First-principles data

Formula; Symmetry; Functional; Result; lab value
C6H8N2O6; C2/c; r²SCAN+rVV10; "E above hull 180 meV/atom; cohesive energy Ec 4.80 eV/atom; density 1.80 g/cm3"; -
C10H13BrO2; P21; r²SCAN+rVV10; "E above hull 193 meV/atom; cohesive energy Ec 4.60 eV/atom; density 1.74 g/cm3"; -
LiInSiF6; P312; r2SCAN meta-GGA; "E above hull 23 meV/atom; cohesive energy Ec 4.59 eV/atom; density 3.39 g/cm3"; -
CsRbPdS2; Imm2; r²SCAN+rVV10; "E above hull 10 meV/atom; cohesive energy Ec 3.51 eV/atom; density 4.72 g/cm3"; -
Ba5GaIr2O11; Pnma; r2SCAN meta-GGA; "E above hull 0.0 meV/atom; cohesive energy Ec 5.32 eV/atom; density 7.17 g/cm3; ΔHf (incl. SOC) -2.254 eV/atom"; -
ordered Cs0.5Rb2.5O; Amm2; r²SCAN+rVV10; "E above hull 13 meV/atom; cohesive energy Ec 2.18 eV/atom; density 2.31 g/cm3"; -
ordered Na1.5Li1.5CrF6; Ia-3d; r²SCAN+U; "E above hull 0.0 meV/atom; density 3.05 g/cm3"; density = 2.99 g/cm³ (garnet, powder, experimental density, not X-ray)
Cs2CuPuI6; C2/m; r²SCAN+rVV10; "E above hull 29 meV/atom; cohesive energy Ec 3.14 eV/atom; density 5.27 g/cm3; ΔHf (incl. SOC) -1.303 eV/atom"; -